Computed values

| compound | symmetry | case | functional | theoretical bandgap energy [eV] |
|---|---|---|---|---|
| PtAg₂F₆ | #148 | - | HSE06 | 4.2 |
| ZnBa₂O₂F₂ | #139 | - | HSE06 | 3.0 |
| HfSi₅N₈ | #82 | (001) in-plane biaxial strain of +3% | GW (G₀W₀@HSE06) | 5.0 |
| LaLi₃As₂ | #164 | - | evGW0 | 0.9 |
| CoSrBaGe | #6 | 2/2 superlattice | HSE06 | 0.0 |
| AuAgMgCa | #8 | - | LDA | 0.0 |
| Ag₆AtCl₅ | #12 | - | r2SCAN | 1.1 |
| L10 PdAu | #123 | - | r2SCAN | 0.0 |
| Ca₃Li₄Si₂N₆ | #12 | - | r2SCAN | 2.8 |
| Ca₁₀O₂₅P₆ | #174 | - | HSE06 | 4.4 |
| C6H8AgN3O2 | P21 | - | r²SCAN+rVV10 | 4.2 |
| Ru₂NbGe | #225 | - | HSE06 | 0.0 |